Computed values

When CoCrGa$_2$Rh$_4$ (P4/mmm, #123) is calculated with r²SCAN with spin–orbit coupling, the Co orbital magnetic moment (spin quantization axis along c) is 0.098 μB and the orbital moment of Co for a-axis magnetisation is 0.098 μB.
When the I222 Ag2BaSnSe4(001)/Pmc2_1 ScAlN2(110) [wurtzite (10-10)] interface is calculated with r²SCAN+rVV10 with HSE06 band edges, the valence band lineup (Ag$_2$BaSnSe$_4$ measured from ScAlN$_2$) is 1.40 eV and the conduction band lineup (Ag$_2$BaSnSe$_4$ measured from ScAlN$_2$) is -1.94 eV.
When Pb2Bi (P-3m1) is calculated with optB86b-vdW, the atomic volume is 31 Å³/atom.
We ran DFT-HSE06 on MoAlB4 (P6/mmm) (-1.6% uniaxial strain along [1-100]) and found that its lowest zone-center optical phonon frequency (negative if imaginary) is 132.4 cm⁻¹.
When a neutral Sr vacancy (site 2 of 2) in Sr8Sb5Te (I-4) (28-atom cell, from the pure elements) is calculated with DFT-r2SCAN, the formation energy E$_f$ is 3.9 eV.
When Mn$_2$O$_5$Sr$_2$ (Pbam, #55) is calculated with r²SCAN+U, the magnetic moment per atom is 0.0 μB/atom.
We ran DFT-r2SCAN on Al$_2$BaGe$_2$O$_8$ feldspar and found that its Fröhlich α (electrons) is 3.04, its polaronic binding energy of a conduction electron is 144 meV, its e⁻ polaron eff. mass is 0.85 m_e and its average longitudinal optical (LO) phonon energy is 45 meV.
We ran DFT-r2SCAN on Ge$_2$Pd (Fm$\bar{3}$m, #225) and found that its density of states at the Fermi energy is 0.34 per eV per atom.
When the 151Eu Mössbauer resonance in Ba$_3$EuNb$_2$O$_9$ (P$\bar{3}$m1, #164) is calculated with DFT-r2SCAN, the Eu IS vs. EuF$_3$ is -5.8 mm/s.
We ran r²SCAN+rVV10 on TaIrSe4 (Cm) and found that its calculated smallest direct gap is 0.70 eV and its calculated band gap including spin-orbit coupling is 0.42 eV.
We ran DFT-r2SCAN on K$_2$Na$_2$Nb$_2$Nd$_4$O$_{13}$ (C2/c, #15) and found that its modulus of the sodium nuclear quadrupole coupling e²Qq/h is 1.61 MHz, its highest-frequency Na NQR line is 0.806 MHz, its electric field gradient (EFG) V$_{zz}$ at niobium nuclei is 9.07 ×10²¹ V/m², its EFG asymmetry parameter η at the Nb site is 0.77, its modulus of the niobium nuclear quadrupole coupling e²Qq/h is 70.2 MHz and its highest-frequency Nb NQR line is 11.1 MHz.
When CrGaIr$_2$ (P4/mmm, #123) is calculated with DFT-r2SCAN, the ω$_p$ is 4.46 eV, the √⟨v_F²⟩ is 5.74 ×10⁵ m/s, the figure of merit ρ$_{0λ}$ is 15.5 ×10⁻¹⁶ Ω m², the lowest Drude plasma frequency is 3.89 eV, the highest plasma frequency ω$_p$ in any direction is 4.72 eV and the product of bulk resistivity and mean free path (ρ$_{0λ}$) along the optimal axis is 15.2 ×10⁻¹⁶ Ω m².
When CH$_3$KO$_4$S (P2$_1$/c, #14) is calculated with r²SCAN+rVV10, the maximum phonon wavenumber is 3159 cm⁻¹, the centroid of the phonon DOS is 857 cm⁻¹, the Debye temperature from the mean phonon frequency is 1644 K, the widest gap in the phonon density of states is 1519 cm⁻¹, the zero-point energy is 159.4 meV atom⁻¹ and the specific heat capacity at constant volume c$_V$ (T = 298 K) is 0.872 J g⁻¹ K⁻¹.
When FrAg4Cl7 (Immm) is calculated with r²SCAN+rVV10, the number of electrons in occupied 4d states per Ag atom is 9.7, the occupied Ag 4d band centre relative to E$_F$ is -2.85 eV, the number of electrons in occupied 3p states per Cl atom is 5.5 and the occupied Cl 3p band centre relative to E$_F$ is -2.78 eV.
When Nb36RhSi23 (Pmm2) is calculated with DFT-r2SCAN, the incompressibility is 204 GPa.
We ran r²SCAN+rVV10 on LiPaRbTe$_4$ (P2$_1$/m, #11) and found that its modulus of the lithium nuclear quadrupole coupling e²Qq/h is 0.087 MHz and its highest-frequency Li NQR line is 0.049 MHz.
We ran r²SCAN+rVV10 on SbSeTe (C2/m, #12) and found that its DOS at the Fermi level (SOC included) is 0.02 per eV per atom.
We ran DFT-r2SCAN on YScMgGa (F-43m) and found that its number of electrons in occupied 4p states per Ga atom is 2.9 and its occupied Ga 4p band centre relative to E$_F$ is -2.11 eV.
We ran r²SCAN+rVV10 with HSE06 band edges on a film of Nb$_2$O$_5$ (111) on Zn$_3$Mo$_2$O$_9$ (10$\bar{2}$) and found that its valence band lineup (Nb$_2$O$_5$ measured from Zn$_3$Mo$_2$O$_9$) is -0.811 eV and its conduction band lineup (Nb$_2$O$_5$ measured from Zn$_3$Mo$_2$O$_9$) is -1.11 eV.
We ran DFT-r2SCAN on MnPd2Au (P4/mmm) and found that its magnetisation μ$_{0M}$ is 0.86 T and its electron spin polarisation at ε$_F$ is -11 %.
When RaLa3Ni2O8 (Amm2) is calculated with r²SCAN+U, the energy above hull (E$_{hull}$) is 36 meV atom⁻¹, the ρ$_{calc}$ is 7.57 g/cc and the ΔH$_f$ (incl. SOC) is -2.773 eV per atom.
We ran DFT-r2SCAN on InSnZn$_4$ (F$\bar{4}$3m, #216) (remark: elastically unstable) and found that its elastic stiffness C11 is 59.7 GPa, its elastic stiffness C12 is 68.2 GPa and its elastic stiffness C44 is 0.6 GPa.
When I$_6$Pb$_5$Se$_2$ (C2/m, #12) is calculated with rev-vdW-DF2, the ΔE$_f$ is -0.8 eV per atom.
We ran r²SCAN with HSE06 band edges on Cl incorporated on the O sublattice (Cl$_{O}$) in La$_2$O$_9$Se$_3$ (Pnma, #62) (multiplicity 4, Wyckoff letter c, fractional position 0.16, 0.25, 0.07) and found that its number of unpaired electrons per defect of charge +1 is 0.00, its number of unpaired electrons per defect of charge 0 is 1 and its number of unpaired electrons per defect of charge -1 is 0.00.
We ran r²SCAN+rVV10 on an Ag$_2$BaGeS$_4$ (001)/Ca$_2$Sn (100) stack and found that its separation work is 1.08 J/m2, its shortest nearest-neighbour distance across the interface is 2.55 Å and its interfacial dipole shift is 1.16 eV.
When AlCr$_2$Ga$_2$La$_3$O$_{12}$ (P1, #1) is calculated with DFT-r2SCAN, the incompressibility is 182 GPa.
When p-type carriers in NiPt$_2$Se$_6$ (C2/m, #12) is calculated with r²SCAN with spin–orbit coupling (remark: The undoped crystal's own electrons and holes change the coefficient by 10 μV/K or more up to 10²⁰ per cm³ at 300 K, up to 10²⁰ at 600 K and up to 10²¹ at 900 K, and the second set's often at heavier doping and lower temperature too. Those values, of which some even have their sign reversed, hang on the overlap, and on giving electrons and holes the same relaxation time. r2SCAN can close a real gap. HSE06 gives these bands a gap of 0.11 eV), the S at carrier concentration 1e+18 cm⁻³ and T = 600 K is -72 μV K⁻¹, the S at carrier concentration 1e+19 cm⁻³ and T = 600 K is -70 μV K⁻¹, the S at carrier concentration 1e+20 cm⁻³ and T = 600 K is -51 μV K⁻¹ and the S at carrier concentration 1e+21 cm⁻³ and T = 600 K is 50 μV K⁻¹.
When a neutral Ti vacancy in NaBiTi2O6 (P4mm) (40-atom cell, from the pure elements) is calculated with DFT-HSE06, the formation energy E$_f$ is 12.7 eV.
When NiPdV$_2$ (P4/mmm, #123) is calculated with DFT-r2SCAN (remark: metallic, and in good metals electrons carry most of the heat), the Pugh's ductility index (B/G) is 2.16, the speed of longitudinal sound waves is 5.90 km s⁻¹, the transverse sound velocity is 3.15 km s⁻¹, the Debye sound velocity v$_D$ is 3.52 km s⁻¹, the Debye temp. is 447 K and the κ$_L$,min is 1.2 W/(m K).
When GaLaNi$_4$ (P$\bar{6}$m2, #187) is calculated with DFT-r2SCAN, the modulus of elasticity in shear is 57.1 GPa, the tensile modulus is 150 GPa, the Poisson ratio (ν) is 0.32, the ρ$_{calc}$ is 8.34 g/cc, the hydrostatic bulk modulus is 137 GPa and the universal anisotropy index A^U is 0.18.
When LiNi$_2$P$_2$ (I4/mmm, #139) is calculated with DFT-r2SCAN, the ρ$_{calc}$ is 4.85 g/cc, the energy relative to the most stable decomposition products is -10 meV atom⁻¹, the E$_{coh}$ is 4.18 eV per atom and the DOS(E$_F$) is 0.48 per eV per atom.
When orthorhombic perovskite O$_3$SrZr (Pnma, #62) (under uniaxial strain of +1.2% in the [100] direction) is calculated with rigid-ion Morse (force field), the E(ε) − E(0) is 1.273 meV atom⁻¹ and the σ (uniaxial, tension positive) is 2.434 GPa.